formula, symmetry, method, result
trigonal Th2CCl2, P-3m1, r2SCAN+rVV10, density 7.51 g/cm³; energy above competing phases -82 meV/atom; cohesive energy 6.28 eV/atom; states at Fermi level 0.24 per eV per atom
trigonal LiIrS2, P3m1, r2SCAN+rVV10, density 6.42 g/cm³; energy above competing phases 88 meV/atom; cohesive energy 4.64 eV/atom